Simulation summary

10^17 cm⁻³ Li-doped ZnTe from growth at 900 °C and anion share 0 was studied in VASP (PBEsol with hybrid band edges), where its log10 of the holes per cm³ equals 16.71, its log10 of the compensating charge per cm³ equals 16.5, its log10 of the solubility per cm³ equals 20.90 and its supersaturation equals -0.794 eV.